First-principles data

Calculations on a cubic TaAu12(211) slab in Im-3, no. 204 with r²SCAN yield a work function Φ of 4.55 eV.